Within r²SCAN+U, K4GdNp3O12 [#12] is found to have a V_zz at the Gd nucleus of 2.29 ×10²¹ V/m², an asymmetry parameter of the electric field gradient at Gd of 0.46, a Gd quadrupolar coupling constant C_Q (absolute value) of 70.4 MHz and a highest nuclear quadrupole resonance frequency of gadolinium of 36.4 MHz.
Within r²SCAN+U, LiCu(SO4)(OH) [#11] is found to have a V_zz at the S nucleus of 3.18 ×10²¹ V/m², an asymmetry parameter of the electric field gradient at S of 0.33, a S quadrupolar coupling constant C_Q (absolute value) of 5.34 MHz and a highest nuclear quadrupole resonance frequency of sulfur of 2.72 MHz.
ZrFePt6 [#123] was studied in r2SCAN meta-GGA, where its V_zz at the Zr nucleus equals -0.23 ×10²¹ V/m², its asymmetry parameter of the electric field gradient at Zr equals 0.30, its Zr quadrupolar coupling constant C_Q (absolute value) equals 0.981 MHz, its highest nuclear quadrupole resonance frequency of zirconium equals 0.289 MHz and its V_zz at the Fe nucleus equals -1.36 ×10²¹ V/m².
olivine iron phosphate was studied in r²SCAN+U, where its V_zz at the Fe nucleus equals -7.18 ×10²¹ V/m², its asymmetry parameter of the electric field gradient at Fe equals 0.74, its V_zz at the P nucleus equals 2.12 ×10²¹ V/m² and its asymmetry parameter of the electric field gradient at P equals 0.85.
Zr8Co3Zn [#21] was studied in r2SCAN meta-GGA, where its V_zz at the Zn nucleus equals 1.37 ×10²¹ V/m², its asymmetry parameter of the electric field gradient at Zn equals 0.73, its Zn quadrupolar coupling constant C_Q (absolute value) equals 4.03 MHz and its highest nuclear quadrupole resonance frequency of zinc equals 1.12 MHz.
Within r2SCAN meta-GGA, tetragonal perovskite strontium tantalum oxynitride is found to have a V_zz at the N nucleus of -3.08 ×10²¹ V/m², an asymmetry parameter of the electric field gradient at N of 0.00, a N quadrupolar coupling constant C_Q (absolute value) of 1.52 MHz and a highest nuclear quadrupole resonance frequency of nitrogen of 1.14 MHz.
LaRhBi2 [C2/c] was studied in r²SCAN+rVV10, where its V_zz at the Bi nucleus equals 49.1 ×10²¹ V/m², its asymmetry parameter of the electric field gradient at Bi equals 0.86, its Bi quadrupolar coupling constant C_Q (absolute value) equals 501 MHz and its highest nuclear quadrupole resonance frequency of bismuth equals 78.3 MHz.
Within r2SCAN meta-GGA, Sc5Pd2Al4 [#55] is found to have a V_zz at the Pd nucleus of 13.0 ×10²¹ V/m², an asymmetry parameter of the electric field gradient at Pd of 0.44, a Pd quadrupolar coupling constant C_Q (absolute value) of 207 MHz and a highest nuclear quadrupole resonance frequency of palladium of 60.0 MHz.
K3Cu3Nb2S8 [#15] was studied in r²SCAN+rVV10, where its V_zz at the Nb nucleus equals -4.51 ×10²¹ V/m², its asymmetry parameter of the electric field gradient at Nb equals 0.88, its Nb quadrupolar coupling constant C_Q (absolute value) equals 34.9 MHz and its highest nuclear quadrupole resonance frequency of niobium equals 5.43 MHz.
YRh2Ga [#123] was studied in r2SCAN meta-GGA, where its V_zz at the Y nucleus equals 2.81 ×10²¹ V/m², its asymmetry parameter of the electric field gradient at Y equals 0.00, its V_zz at the Rh nucleus equals -6.85 ×10²¹ V/m², its asymmetry parameter of the electric field gradient at Rh equals 0.34, its V_zz at the Ga nucleus equals 2.77 ×10²¹ V/m² and its asymmetry parameter of the electric field gradient at Ga equals 0.00.
Within r²SCAN+rVV10, Tl2PbHfCl8 [#10] is found to have a V_zz at the Tl nucleus of 11.0 ×10²¹ V/m², an asymmetry parameter of the electric field gradient at Tl of 0.25, a V_zz at the Pb nucleus of -23.9 ×10²¹ V/m², an asymmetry parameter of the electric field gradient at Pb of 0.69, a V_zz at the Hf nucleus of -12.9 ×10²¹ V/m² and an asymmetry parameter of the electric field gradient at Hf of 0.36.
Within r²SCAN+rVV10, MnIrTe4 [#10] is found to have a V_zz at the Mn nucleus of 2.04 ×10²¹ V/m², an asymmetry parameter of the electric field gradient at Mn of 0.31, a Mn quadrupolar coupling constant C_Q (absolute value) of 16.3 MHz and a highest nuclear quadrupole resonance frequency of manganese of 4.80 MHz.
Within r2SCAN meta-GGA, TiW7 [#229] is found to have a V_zz at the Ti nucleus of 0.00 ×10²¹ V/m².
Y3Rh2Ga4 [#12] was studied in r2SCAN meta-GGA, where its V_zz at the Rh nucleus equals 12.4 ×10²¹ V/m² and its asymmetry parameter of the electric field gradient at Rh equals 0.49.
La3Y2Sb3 [#193] was studied in r²SCAN+rVV10, where its V_zz at the La nucleus equals -7.32 ×10²¹ V/m², its asymmetry parameter of the electric field gradient at La equals 0.27, its La quadrupolar coupling constant C_Q (absolute value) equals 36.5 MHz, its highest nuclear quadrupole resonance frequency of lanthanum equals 7.76 MHz, its V_zz at the Y nucleus equals 2.03 ×10²¹ V/m² and its asymmetry parameter of the electric field gradient at Y equals 0.08.
Within r2SCAN meta-GGA, YScCu [#62] is found to have a V_zz at the Cu nucleus of 4.84 ×10²¹ V/m², an asymmetry parameter of the electric field gradient at Cu of 0.79, a Cu quadrupolar coupling constant C_Q (absolute value) of 25.8 MHz and a highest nuclear quadrupole resonance frequency of copper of 14.2 MHz.